First-principles data

[r2SCAN meta-GGA] delafossite CuGaO2 (R-3m): CBM effective mass = 0.50 m0
[DFT-LDA] half-Heusler TiPtGe: CBM effective mass = 0.51 m0